Calculated properties

With r²SCAN, we obtain for Ti₂BiAs [P6₃/mmc] a plasma frequency of 2.14 eV, a rms Fermi velocity of 3.02 ×10⁵ m/s, a resistivity times mean free path of 34.8 ×10⁻¹⁶ Ω m², a lowest plasma frequency of 2.11 eV, a highest plasma frequency of 2.20 eV and a resistivity times mean free path along best axis of 34.1 ×10⁻¹⁶ Ω m².

Calculations on Nb₂PdTe₆ [C2/m] with r2SCAN+rVV10 yield a plasma frequency of 1.93 eV, a rms Fermi velocity of 4.00 ×10⁵ m/s, a resistivity times mean free path of 56.7 ×10⁻¹⁶ Ω m², a lowest plasma frequency of 0.70 eV, a highest plasma frequency of 2.88 eV and a resistivity times mean free path along best axis of 27.3 ×10⁻¹⁶ Ω m².

With r²SCAN, we obtain for Zr₂TiAuC [P4/mmm] a plasma frequency of 2.96 eV, a rms Fermi velocity of 3.80 ×10⁵ m/s, a resistivity times mean free path of 22.9 ×10⁻¹⁶ Ω m², a lowest plasma frequency of 2.84 eV, a highest plasma frequency of 3.01 eV and a resistivity times mean free path along best axis of 21.3 ×10⁻¹⁶ Ω m².

With r2SCAN+rVV10, we obtain for La2Y2O [P4/mmm] a plasma frequency of 3.84 eV, a rms Fermi velocity of 4.60 ×10⁵ m/s, a resistivity times mean free path of 15.8 ×10⁻¹⁶ Ω m², a lowest plasma frequency of 3.84 eV, a highest plasma frequency of 3.84 eV and a resistivity times mean free path along best axis of 15.4 ×10⁻¹⁶ Ω m².

Calculations on Ag₄Si [P4̄2₁c] with r²SCAN yield a plasma frequency of 1.46 eV, a rms Fermi velocity of 4.25 ×10⁵ m/s, a resistivity times mean free path of 107 ×10⁻¹⁶ Ω m², a lowest plasma frequency of 1.44 eV, a highest plasma frequency of 1.46 eV and a resistivity times mean free path along best axis of 105 ×10⁻¹⁶ Ω m².

With r²SCAN, we obtain for MgIrGa₄ [C2/m] a plasma frequency of 4.72 eV, a rms Fermi velocity of 7.70 ×10⁵ m/s, a resistivity times mean free path of 18.3 ×10⁻¹⁶ Ω m², a lowest plasma frequency of 2.97 eV, a highest plasma frequency of 5.71 eV and a resistivity times mean free path along best axis of 12.6 ×10⁻¹⁶ Ω m².

With r²SCAN, we obtain for BaPt₂Sn₂ [C2/m] a plasma frequency of 3.94 eV, a rms Fermi velocity of 6.71 ×10⁵ m/s, a resistivity times mean free path of 23.2 ×10⁻¹⁶ Ω m², a lowest plasma frequency of 3.79 eV, a highest plasma frequency of 4.07 eV and a resistivity times mean free path along best axis of 22.2 ×10⁻¹⁶ Ω m².

With r²SCAN, we obtain for Zr7Ta [Fm-3m] a plasma frequency of 6.24 eV, a rms Fermi velocity of 5.02 ×10⁵ m/s and a resistivity times mean free path of 6.48 ×10⁻¹⁶ Ω m².

Calculations on SrMgPt₂Ga₄ [Amm2] with r²SCAN yield a plasma frequency of 4.54 eV, a rms Fermi velocity of 6.92 ×10⁵ m/s, a resistivity times mean free path of 17.6 ×10⁻¹⁶ Ω m², a lowest plasma frequency of 3.95 eV, a highest plasma frequency of 5.34 eV and a resistivity times mean free path along best axis of 12.7 ×10⁻¹⁶ Ω m².

With r²SCAN, we obtain for LaCoNi₂ [R3m] a plasma frequency of 3.45 eV, a rms Fermi velocity of 4.03 ×10⁵ m/s, a resistivity times mean free path of 19.8 ×10⁻¹⁶ Ω m², a lowest plasma frequency of 2.15 eV, a highest plasma frequency of 3.94 eV and a resistivity times mean free path along best axis of 15.7 ×10⁻¹⁶ Ω m².

Calculations on Y2Ru2Ga2C [C2/m] with r²SCAN yield a plasma frequency of 3.32 eV, a rms Fermi velocity of 4.41 ×10⁵ m/s, a resistivity times mean free path of 20.9 ×10⁻¹⁶ Ω m², a lowest plasma frequency of 2.12 eV, a highest plasma frequency of 4.26 eV and a resistivity times mean free path along best axis of 13.4 ×10⁻¹⁶ Ω m².

Calculations on Sr₈IrAu₂ [C2/m] with r2SCAN+rVV10 yield a plasma frequency of 2.22 eV, a rms Fermi velocity of 3.44 ×10⁵ m/s, a resistivity times mean free path of 36.6 ×10⁻¹⁶ Ω m², a lowest plasma frequency of 1.91 eV, a highest plasma frequency of 2.44 eV and a resistivity times mean free path along best axis of 31.7 ×10⁻¹⁶ Ω m².

With r²SCAN, we obtain for Y₂MgAu₃Ga₄ [P4̄m2] a plasma frequency of 5.01 eV, a rms Fermi velocity of 6.62 ×10⁵ m/s, a resistivity times mean free path of 14.0 ×10⁻¹⁶ Ω m², a lowest plasma frequency of 4.08 eV, a highest plasma frequency of 5.41 eV and a resistivity times mean free path along best axis of 12.3 ×10⁻¹⁶ Ω m².

With r²SCAN, we obtain for Hf₄CoP [P4/mcc] a plasma frequency of 2.81 eV, a rms Fermi velocity of 2.47 ×10⁵ m/s, a resistivity times mean free path of 18.8 ×10⁻¹⁶ Ω m², a lowest plasma frequency of 2.23 eV, a highest plasma frequency of 3.69 eV and a resistivity times mean free path along best axis of 13.0 ×10⁻¹⁶ Ω m².

Calculations on Sc₂Pd₅Zn [Pbam] with r²SCAN yield a plasma frequency of 2.00 eV, a rms Fermi velocity of 3.86 ×10⁵ m/s, a resistivity times mean free path of 53.5 ×10⁻¹⁶ Ω m², a lowest plasma frequency of 1.78 eV, a highest plasma frequency of 2.11 eV and a resistivity times mean free path along best axis of 46.8 ×10⁻¹⁶ Ω m².

Calculations on rock-salt lutetium monoselenide [Fm3̄m] with r²SCAN yield a plasma frequency of 6.89 eV, a rms Fermi velocity of 9.24 ×10⁵ m/s and a resistivity times mean free path of 10.1 ×10⁻¹⁶ Ω m².

With r²SCAN, we obtain for SmPdSi [Pnma] a plasma frequency of 3.62 eV, a rms Fermi velocity of 4.13 ×10⁵ m/s, a resistivity times mean free path of 16.6 ×10⁻¹⁶ Ω m², a lowest plasma frequency of 3.16 eV, a highest plasma frequency of 4.40 eV and a resistivity times mean free path along best axis of 10.8 ×10⁻¹⁶ Ω m².

With r²SCAN, we obtain for Sr₂LaAg [P4mm] a plasma frequency of 1.93 eV, a rms Fermi velocity of 2.62 ×10⁵ m/s, a resistivity times mean free path of 38.7 ×10⁻¹⁶ Ω m², a lowest plasma frequency of 1.14 eV, a highest plasma frequency of 2.22 eV and a resistivity times mean free path along best axis of 30.4 ×10⁻¹⁶ Ω m².

With r²SCAN, we obtain for Gd₂Ni₂In [Cmmm] a plasma frequency of 3.75 eV, a rms Fermi velocity of 4.35 ×10⁵ m/s, a resistivity times mean free path of 16.4 ×10⁻¹⁶ Ω m², a lowest plasma frequency of 2.65 eV, a highest plasma frequency of 4.42 eV and a resistivity times mean free path along best axis of 11.9 ×10⁻¹⁶ Ω m².

With r²SCAN, we obtain for Ti2TaPtN [P4/mmm] a plasma frequency of 3.64 eV, a rms Fermi velocity of 3.62 ×10⁵ m/s, a resistivity times mean free path of 15.3 ×10⁻¹⁶ Ω m², a lowest plasma frequency of 3.54 eV, a highest plasma frequency of 3.85 eV and a resistivity times mean free path along best axis of 13.3 ×10⁻¹⁶ Ω m².

Calculations on Ca2Ni3CuAs4 [P-4m2] with r²SCAN yield a plasma frequency of 4.03 eV, a rms Fermi velocity of 5.41 ×10⁵ m/s, a resistivity times mean free path of 17.3 ×10⁻¹⁶ Ω m², a lowest plasma frequency of 3.20 eV, a highest plasma frequency of 4.38 eV and a resistivity times mean free path along best axis of 14.5 ×10⁻¹⁶ Ω m².

Calculations on Ca₂TiPt₄Si₃ [P4̄m2] with r²SCAN yield a plasma frequency of 3.02 eV, a rms Fermi velocity of 3.11 ×10⁵ m/s, a resistivity times mean free path of 17.8 ×10⁻¹⁶ Ω m², a lowest plasma frequency of 2.42 eV, a highest plasma frequency of 3.28 eV and a resistivity times mean free path along best axis of 14.8 ×10⁻¹⁶ Ω m².

With r²SCAN, we obtain for dinickel boride [C2/m] a plasma frequency of 4.62 eV, a rms Fermi velocity of 4.08 ×10⁵ m/s, a resistivity times mean free path of 9.80 ×10⁻¹⁶ Ω m², a lowest plasma frequency of 3.23 eV, a highest plasma frequency of 5.31 eV and a resistivity times mean free path along best axis of 7.46 ×10⁻¹⁶ Ω m².

Calculations on CoPd₁₂Au₃ [P4/mmm] with r²SCAN yield a plasma frequency of 5.30 eV, a rms Fermi velocity of 4.06 ×10⁵ m/s, a resistivity times mean free path of 9.25 ×10⁻¹⁶ Ω m², a lowest plasma frequency of 5.08 eV, a highest plasma frequency of 5.41 eV and a resistivity times mean free path along best axis of 9.01 ×10⁻¹⁶ Ω m².